DFT-r2SCAN run on barium iodide [#164] finished: unit cell volume (Z = 1) = 164.3 Å³
SevenNet-l3i5 (machine-learned potential) run on HfO₈Ti₂V [#65] finished: cell volume (Z = 2) = 266.0 Å³
DFT-r2SCAN run on Cs₂GePbSb₂ [#8] finished: cell volume V = 964.7 Å³, number of formula units Z = 4
DFT-r2SCAN run on AgBiO₂ [#194] finished: unit cell volume (Z = 2) = 147.0 Å³, volume per atom = 18.37 Å³
DFT-PBE run on Co₃Li₄MoP₄ [#38] finished: volume of the unit cell = 337.2 Å³, number of atoms in the cell = 24
DFT-r2SCAN run on La3Mg2Sn [Cmmm] finished: unit cell volume = 374.4 Å³, number of atoms in the cell = 12
HSEsol run on CuOsSc₂ [#123] finished: conventional cell volume = 66.61 Å³, number of formula units Z = 1
vdW-DF run on Ge₂O₅V₂ [#164] finished: unit cell volume = 116.0 Å³, number of atoms in the cell = 9, volume per atom = 12.88 Å³
DFT-r2SCAN run on N₃Sc₂Ti [#139] finished: cell volume = 128.0 Å³, number of atoms in the cell = 12
r²SCAN+rVV10 run on AsPd₂Se [#187] finished: unit cell volume = 71.00 Å³, number of formula units Z = 1, volume per atom = 17.75 Å³
optB88-vdW run on CHf₂N₃Zr₂ [#156] finished: unit cell volume = 97.20 Å³, number of formula units Z = 1
DFT-r2SCAN run on BiPd₅Sb [#123] finished: conventional cell volume (7 atoms) = 126.8 Å³
HSE06+D3 run on AgBP₄Si₂ [#121] finished: unit-cell volume = 261.4 Å³, number of formula units Z = 2
HSEsol run on Cl₁₇I₂LiRb₄Sn₈Te [#1] finished: volume of the unit cell (Z = 1) = 1050 Å³
GFN1-xTB (tight binding) run on Si4CGe3 [Amm2] finished: unit-cell volume (16 atoms) = 323.0 Å³
DFT-r2SCAN run on In4C [Pm-3m] finished: unit-cell volume (Z = 1) = 110.7 Å³